Simulation summary

formula  space group  case  method  remark  result
sinoite (disilicon dinitride oxide)  -  boron-for-silicon substitution neighboring a boron-for-silicon substitution  r2SCAN  the host may rearrange around B_Si–B_Si(+1)  binding energy of the complex (> 0 is attractive) for (B_Si–B_Si)[+1] formed from B_Si[0] + B_Si[+1] 1.42 eV
Ag4SnTe5 (silver tin telluride)  I4/m  -  r²SCAN+rVV10  -  Ag 4d contribution to N(EF) in states per eV per Ag atom 0.17; Sn 5s contribution to N(EF) in states per eV per Sn atom 0.15; Sn 5p contribution to N(EF) in states per eV per Sn atom 0.16; Te 5s contribution to N(EF) in states per eV per Te atom 0.016; Te 5p contribution to N(EF) in states per eV per Te atom 0.75
pyrochlore calcium pyroantimonate  -  -  r2SCAN  -  one-dimensional rms displacement of Ca atoms at 0 K 0.047 Å; one-dimensional rms displacement of Sb atoms at 0 K 0.027 Å; one-dimensional rms displacement of O atoms at 0 K 0.054 Å
orthorhombic strontium zirconate  Pnma  -  PBEsol  -  theoretical energy gap 3.75 eV
Ba2YTiO6 (barium yttrium titanium oxide)  Fm-3m  -  r2SCAN  -  perceptual lightness L* 37; CIELAB red-green coordinate a* 0.00; b* coordinate in CIELAB colour space -5; CIELAB chroma C* 5
monoclinic bismuth titanate  -  -  r2SCAN  -  formation enthalpy -2.29 eV per atom
BeHg2Zn2Se5 (beryllium mercury zinc selenide)  I-4m2  -2.4% [100] uniaxial strain  PET-OMAD-S+D3(BJ) (machine-learned potential)  -  lowest optical-branch frequency at the BZ center (negative for an imaginary mode) 22.98 cm-1
Zn4SSeTe2  P-42m  -  r2SCAN  -  theoretical energy gap 1.45 eV
CuAlxSc1−xO2 (x = 0.9)  P6_3/mmc  configurationally random alloy  HSE06  -  energy of the lowest conduction band near the k-point (0.47, 0, 0) above the valence-band top 3.70 eV
Y5Os4Si14 (yttrium osmium silicide)  P2_1/c  -  r2SCAN  -  Fermi-level density of states 0.32 per eV per atom
Ag2Zn3F8 (silver zinc fluoride)  C2/m  vacant fluorine site, lattice site 8j, frac. coords. 0.1 0.22 0.19, grown under conditions where the defect forms most readily  r²SCAN with HSE06 band edges  -  defect formation energy with EF halfway between the VBM and CBM 1.30 eV
Ni2IrAu intermetallic  P4/mmm  -  r²SCAN + spin-orbit coupling  -  MAE/V -4.94 MJ/m³; magnetocrystalline energy -0.55 meV per magnetic atom
GeAsP  P21  -  r²SCAN+rVV10 and r²SCAN  -  Froehlich coupling parameter of the electron polaron 0.051; electron polaron stabilization energy 1.6 meV; e⁻ polaron eff. mass 0.27 mₑ; effective LO phonon energy ħω_LO 30 meV
CsZnTlF4 (cesium zinc thallium fluoride)  I4mm  +3% uniaxial deformation along [001], cell otherwise fixed  PBEsol  -  lowest optical-branch frequency at the BZ center (negative for an imaginary mode) 29.12 cm-1; average electronic part of the relative permittivity 2.901; orientationally averaged refractive index in the long-wavelength limit 1.703; birefringence n∥ − n⊥ relative to the optic axis -0.056
ordered Ga0.25Al0.75Sb  P-43m  native aluminum interstitial, under the most favorable growth conditions for the defect  r²SCAN+rVV10 with HSE06 band edges  further charges may be stable  E_form at the VBM (q = +3) 1.65 eV; E_form at the VBM (q = +2) 1.59 eV
O66.67Si33.33 glass  -  lanthanum-for-silicon substitution, averaged over sites  r2SCAN  the same calculation in HSE06 failed its lab check; a learned potential made the glass  acceptor ionization energy (−1/0) 1.76 eV
C15b Ni4MgLa  -  -  r²SCAN + spin-orbit coupling  -  Ni orbital magnetic moment (spin quantization axis along a) 0.018 μB
CaAgZnGa2 intermetallic  I-4m2  -  r2SCAN  -  stiffness coefficient c11 101 GPa; stiffness coefficient c12 35.3 GPa; stiffness coefficient c13 57.7 GPa; stiffness coefficient c33 106 GPa; stiffness coefficient c44 29.4 GPa; stiffness coefficient c66 23.3 GPa
GeI3Br4  Amm2  -  r²SCAN+rVV10  -  bulk modulus K 10 GPa
La2MgNiO6 (lanthanum magnesium nickel oxide)  R-3  -  r²SCAN+rVV10  -  net spin moment 0.00 μB/atom
Ni4PtAl5 intermetallic  P4/mmm  -  r²SCAN-L  -  D(E) averaged from about 0.2 eV below to about 0.2 eV above EF 0.406 states/eV per atom
amorphous Y45Ta24Ti22Sc9 oxide  -  -  r²SCAN+rVV10  a learned potential made the glass  specific mass 5.79 g/cm3
Y6PtZn5  Cmmm  -  r2SCAN  -  shear modulus G 37.9 GPa; modulus of elasticity 96.9 GPa; negative ratio of transverse to axial strain 0.28; volumetric mass density 6.56 g/cm3; bulk modulus 72.6 GPa; universal anisotropy factor AU 0.30
Ba4TeSeS2  P2/m  -  r²SCAN+rVV10  -  r.m.s. amplitude of vibration of barium parallel to the a axis at 298 K 0.106 Å; √⟨u_b²⟩ of Ba at 298 K 0.103 Å; u_rms of Ba along c at 298 K 0.106 Å; r.m.s. amplitude of vibration of tellurium parallel to the a axis at 298 K 0.104 Å; √⟨u_b²⟩ of Te at 298 K 0.104 Å; u_rms of Te along c at 298 K 0.103 Å